{"formula": "LaYAl2O6 (lanthanum yttrium aluminum oxide)", "sg": "I-42m", "xc": "PBE0@PBE", "theoretical energy gap [eV]": 6.17}
{"formula": "Eu2GaO4 (europium gallium oxide)", "sg": "I4/mmm", "xc": "DFT-r2SCAN", "net magnetic moment μ [μB per atom]": 1.86}
{"formula": "Rb2LiVO4 (rubidium lithium vanadium oxide)", "sg": "Cmc21", "xc": "mBJ", "theoretical mBJ band gap indirectness (E_dir − E_g) [eV]": 0.02}
{"formula": "polar orthorhombic zirconium dioxide", "xc": "DFT-PBEsol", "ΔE_f [eV per atom]": -3.51, "experimental value": "ZrO2 (baddeleyite, P21/c): formation enthalpy -262.7 kcal/mol"}
{"formula": "Cu6YO8Cl", "sg": "Fm-3m", "xc": "DFT-r2SCAN", "mass density [g/cm3]": 5.44, "signed distance to the hull of all other phases (positive above) [meV atom⁻¹]": -27, "cohesive energy per atom [eV per atom]": 4.50, "DOS at E_F [per eV per atom]": 0.20}
{"formula": "tungsten difluoride dioxide", "sg": "Fmm2", "xc": "DFT-r2SCAN", "mean atomic volume [Å³ per atom]": 13.1}
{"formula": "intermetallic YRhPb", "sg": "P-62m", "xc": "DFT-r2SCAN", "mean atomic volume [Å³ per atom]": 21.8}
{"formula": "ordered Ge0.25Si0.75", "sg": "P3m1", "case": "(0001) biaxial strain, ε = +0.8%", "xc": "DFT-PBEsol", "length of lattice vector a [Å]": 3.902, "unit-cell parameter c [Å]": 6.376, "mass density [g/cm3]": 3.098, "average nearest-neighbour interatomic distance [Å]": 2.379, "smallest first-neighbour distance of silicon [Å]": 2.368, "longest Si–neighbour distance in the first coordination sphere [Å]": 2.421}
{"formula": "SbAsP2", "sg": "P1", "xc": "PBE+D3(BJ)", "theoretical energy gap [eV]": 0.00}
{"formula": "CH2N2", "sg": "Fdd2", "xc": "DFT-PBEsol", "mass density [g/cm3]": 2.58}
{"formula": "hexagonal lithium phosphide", "sg": "P63/mmc", "xc": "PET-OMat-S (machine-learned potential)", "lowest ω_opt(Γ) (< 0 if imaginary) [1/cm]": 126.1}
{"formula": "Ba7Be2O6Te3", "sg": "R-3m", "case": "gap: HSE06, wavelength: 589, thickness: 500", "xc": "r2SCAN with spin-orbit coupling, by independent particles and with the shift to HSE06's gap, at long wavelengths", "zero-frequency IPA refractive index n(0) including spin–orbit interaction": 2.06, "static-limit birefringence Δn(0) at the independent-particle level (SOC included)": 0.030}
{"formula": "RbLuTe2", "sg": "P-3m1", "xc": "r2SCAN+rVV10", "mass density [g/cm3]": 5.98, "signed distance to the hull of all other phases (positive above) [meV atom⁻¹]": 20, "cohesive energy per atom [eV per atom]": 4.15}
{"formula": "mercury(II) oxide", "sg": "P4122", "xc": "DFT-HSE06", "theoretical smallest direct gap [eV]": 3.11}
{"formula": "BGaP2", "sg": "R3m", "xc": "DFT-PBEsol", "mean atomic volume [Å³ per atom]": 15.6}
{"formula": "magnesium telluride", "case": "(110)-oriented film, film thickness ~12 Å", "xc": "HSE06@PBE", "electron affinity [eV]": 3.92}